Bi$_{4}$In$_{2}$YBa$_{2}$ [C2/m] was studied in r2SCAN+rVV10, where its resistivity–mean free path product along the worst axis equals 83.1 ×10⁻¹⁶ Ω m². Within r²SCAN, TiAmBa$_{2}$O$_{6}$ [Fm$\bar{3}$m] is found to have an E above hull of 25 meV per atom, a cohesive energy of the solid of 6.03 eV per atom, a crystallographic density D$_{x}$ of 7.48 g/cm³ and a formation enthalpy with spin-orbit coupling of -3.262 eV per atom. Ni$_{5}$MoTi$_{6}$ [Immm] was studied in r²SCAN, where its molybdenum electric field gradient (V$_{zz}$) equals -0.62 ×10²¹ V/m², its η$_{Q}$(Mo) equals 0.20, its magnitude of e²qQ/h at the Mo site equals 0.328 MHz and its highest Mo NQR frequency equals 0.098 MHz. Within rVV10, GaIn$_{3}$Se$_{2}$S$_{2}$ [R3m] (at 4.5 GPa) is found to have a frequency of the lowest Γ-point optical mode (negative values denote imaginary frequencies) of 33.98 cm⁻¹. Within r²SCAN, Ni$_{5}$Sr$_{2}$Ge$_{4}$ [Fmmm] is found to have a reflectivity for light of wavelength 450 nm of 42 %, a reflectivity for light of wavelength 550 nm of 48 %, a reflectivity for light of wavelength 633 nm of 47 % and a reflectivity for light of wavelength 650 nm of 48 %. Within r²SCAN, the 121Sb Mössbauer effect in Rh$_{2}$Y$_{2}$Sb [Immm] is found to have a Sb Mössbauer shift δ (w.r.t. InSb) of 2.31 mm/s, an e²qQ for Sb of -3.95 mm/s, an antimony electric field gradient (V$_{zz}$) of 9.02 ×10²¹ V/m² and a η$_{Q}$(Sb) of 0.10. MoYBa$_{2}$O$_{6}$ [P2$_{1}$/c] was studied in r2SCAN+U, where its effective electron mass in the b direction equals 0.59 m_0, its effective electron mass in the a direction equals 0.60 m_0 and its effective electron mass along c* equals 6.2 m_0. PuInPbBr$_{6}$ [P$\bar{3}$1c] was studied in r2SCAN+U, where its size of the spin moment per plutonium atom with spin-orbit interaction included equals 4.65 Bohr magnetons and its total m$_{s}$ (with SOC) equals 4.86 μB per formula unit. the tetragonal CuInS$_{2}$(110)/tetragonal CuGaSe$_{2}$(110) heterojunction was studied in HSE, where its valence band offset of CuInS$_{2}$ with respect to CuGaSe$_{2}$ equals -0.25 eV. An oxygen self-interstitial (O$_\text{i}$) in sinoite (Si$_{2}$ON$_{2}$) (in the growth that favours it most) was studied in r2SCAN with HSE06 band edges (remark: further charges may be stable), where its formation energy in the 0 charge state with the Fermi level at the valence band maximum equals 5.12 eV, its formation energy in the -1 charge state with the Fermi level at the valence band maximum equals 8.20 eV and its formation energy in the -2 charge state with the Fermi level at the valence band maximum equals 11.09 eV. Within r2SCAN+rVV10, Li$_{2}$KBr$_{3}$ [Immm] is found to have a calculated minimum direct band gap of 4.98 eV. Within HSE, electrons in TbIr3B2 [P6/mmm] is found to have a Seebeck coefficient at 900 K and a carrier concentration of 1e+18 cm⁻³ of -14 uV/K, a Seebeck coefficient at 900 K and a carrier concentration of 1e+19 cm⁻³ of -14 uV/K, a Seebeck coefficient at 900 K and a carrier concentration of 1e+20 cm⁻³ of -14 uV/K and a Seebeck coefficient at 900 K and a carrier concentration of 1e+21 cm⁻³ of -15 uV/K.